AgSc(CO₃)₂ in R3̄, #148 by r2SCAN+rVV10 → total spin moment per formula unit 0.00 μB
AgGaSnSiP4 in P-42c by r2SCAN → total magnetic moment per formula unit 0.00 μB
Ni₅Si₃ in Pmmn, #59 by r2SCAN → total spin moment per formula unit 0.00 μB
Cu₃Ni₂SbO₆ in C2/m, #12 by r2SCAN → net moment 0.00 μB/formula unit
BiHf4Te3 in P-6m2 by r2SCAN → magnetic moment 0.00 μB/formula unit
SrCuF₄ in R3̄, #148 by PBE → net magnetic moment per formula unit 1.00 μB
Er₂RuIr in Fm3̄m, #225 by r2SCAN (remark: 4f moments left out) → total magnetic moment per formula unit 0.00 μB
SrCrO₂ in P4/mmm, #123 by HSE06 → total spin moment 0.00 μB/formula unit